r2SCAN+rVV10 gives I-42d MgGeP2(110) on P-3m1 CaCd2Sb2(0001) a work of separation of 0.738 J/m², a shortest distance across of 2.48 Å and an interface dipole of 0.924 eV. r2SCAN+rVV10 predicts that Pnma Sb2S3(100) on P-4m2 HgCdTe2(100) [zincblende (110)] has a work of separation of 0.21 J/m², a shortest distance across of 2.72 Å and an interface dipole of 0.06 eV. r2SCAN+rVV10 gives Hf3Te2(001)/Pd2B(010) a work of separation of 0.949 J/m², a shortest distance across of 2.63 Å and a contact potential of -0.567 eV. r2SCAN+rVV10 gives WSe2(0001)/LaBO3(011) a work of separation of 0.40 J/m², a shortest distance across of 3.31 Å and an interface dipole of 0.17 eV. r2SCAN+rVV10 gives Nb3B2(110)/PtIn2(110) a work of separation of 3.32 J/m², a shortest distance across of 2.71 Å and a contact potential of 0.292 eV. r2SCAN+rVV10 gives Al(100)/HfSiO4(101), coincidence cell 3 (remark: this method failed a lab check: work of separation) a work of separation of 1.25 J/m². r2SCAN+rVV10 predicts that Pd2Si(10-10)/HgCdO2(100) (remark: this method failed a lab check: work of separation) has a work of separation of 2.42 J/m². r2SCAN+rVV10 predicts that HfO2(010) (Pbca)/PrN(100) has a work of separation of 1.92 J/m², a shortest distance across of 2.17 Å and an interface dipole of 3.02 eV. r2SCAN+rVV10 gives AlGaN2(010) [wurtzite (10-10)]/LiCl(100) a work of separation of 0.691 J/m², a shortest distance across of 1.98 Å and an interface dipole of 0.544 eV. r2SCAN+rVV10 gives Bi4Ge3O12(110)/InP(110) a work of separation of 0.800 J/m², a shortest distance across of 2.06 Å and an interface dipole of -0.409 eV. r2SCAN+rVV10 predicts that TaC(100)/ScTaO4(010) (remark: this method failed a lab check: work of separation) has a work of separation of 1.13 J/m². r2SCAN+rVV10 predicts that Im-3m Li(100) on Fm-3m HoAs(100) has a work of separation of 1.04 J/m², a shortest distance across of 2.41 Å and a contact potential of -0.919 eV. r2SCAN+rVV10 gives K2S(111)/MoSe2(0001) a work of separation of 0.250 J/m², a shortest distance across of 3.27 Å and an interface dipole of -1.28 eV. r2SCAN+rVV10 predicts that GaP(110)/rhombohedral MoS2(0001) has a work of separation of 0.26 J/m², a shortest distance across of 3.37 Å and an interface dipole of -0.08 eV. r2SCAN+rVV10 gives Hf2S(0001)/NaInSe2(10-14) (remark: this method failed a lab check: work of separation) a work of separation of 2.72 J/m². r2SCAN+rVV10 gives the Sn(100)–rhombohedral MoB2-type MoB2(10−14) interface a work of separation of 1.93 J/m², a work of adhesion (at most twice the metal's surface energy) of 1.19 J/m², a contact angle of 0 degrees and a spacing of 2.18 Å.